Simulation summary

- orthorhombic Tl<sub>2</sub>PbCuN<sub>6</sub>O<sub>12</sub> [Fmmm, #69]: r2SCAN+U energy above hull 128 meV/atom, density 5.16 g/cm³, formation energy with spin-orbit coupling -0.484 eV/atom
- cubic LuNaCs<sub>2</sub>I<sub>6</sub> [Fm-3m, #225]: r2SCAN+rVV10 energy above hull 11 meV/atom, cohesive energy 3.25 eV/atom, density 4.69 g/cm³, formation energy with spin-orbit coupling -1.634 eV/atom
- monoclinic TmSO<sub>5</sub>H [P2<sub>1</sub>/c, #14]: r2SCAN (remark: 4f levels left out) energy above hull 0.0 meV/atom, density 5.50 g/cm³
- cubic CuTlCs<sub>2</sub>F<sub>6</sub> [Fm-3m, #225]: r2SCAN energy above hull 26 meV/atom, cohesive energy 3.64 eV/atom, density 5.86 g/cm³, formation energy with spin-orbit coupling -2.356 eV/atom
- tetragonal VPbF<sub>5</sub> [I4/m, #87]: r2SCAN+U energy above hull 17 meV/atom, density 5.87 g/cm³, formation energy with spin-orbit coupling -2.870 eV/atom
- monoclinic Ba<sub>5</sub>Si<sub>2</sub>N<sub>6</sub> [C2/c, #15]: r2SCAN energy above hull 7 meV/atom, cohesive energy 4.79 eV/atom, density 5.49 g/cm³
- tetragonal NpK<sub>3</sub>O<sub>2</sub>F<sub>5</sub> [I4<sub>1</sub>/a, #88]: r2SCAN+U energy above hull 0.0 meV/atom, density 4.29 g/cm³
- TcSe₃O₄ [Pm]: r2SCAN+rVV10 energy above hull 164 meV/atom, cohesive energy 4.04 eV/atom, density 4.05 g/cm³
- tetragonal ordered Sr<sub>0.5</sub>Ca<sub>1.5</sub>MnO<sub>4</sub> [P4mm, #99]: r2SCAN+U energy above hull 14 meV/atom, density 4.47 g/cm³
- aragonite-type SrCO<sub>3</sub>: r2SCAN energy above hull 0.0 meV/atom, cohesive energy 6.05 eV/atom, density 3.80 g/cm³; vs experiment: density 3.72 g/cm³ (strontianite, specific gravity)
- monazite-type VPrO<sub>4</sub>: r2SCAN (remark: 4f levels left out) energy above hull 22 meV/atom, density 5.20 g/cm³; vs experiment: VPrO4 (I41/amd): density 4820 kg/m³
- trigonal V<sub>2</sub>CsAsO<sub>8</sub> [P-3, #147]: r2SCAN energy above hull 14 meV/atom, cohesive energy 5.13 eV/atom, density 3.76 g/cm³
- NaMnGeF5 [C2/c]: r2SCAN+U energy above hull 172 meV/atom, density 3.34 g/cm³
- triclinic C<sub>16</sub>H<sub>15</sub>BrN<sub>2</sub>O [P-1, #2]: r2SCAN+rVV10 energy above hull 202 meV/atom, cohesive energy 5.01 eV/atom, density 1.59 g/cm³
- tetragonal ordered Ba<sub>0.5</sub>Sr<sub>0.5</sub>TiO<sub>3</sub> [P4/mmm, #123]: r2SCAN energy above hull 5 meV/atom, cohesive energy 6.45 eV/atom, density 5.61 g/cm³
- triclinic C<sub>16</sub>H<sub>20</sub>MnN<sub>8</sub>O<sub>6</sub> [P-1, #2]: r2SCAN+rVV10 energy above hull 247 meV/atom, cohesive energy 4.77 eV/atom, density 1.70 g/cm³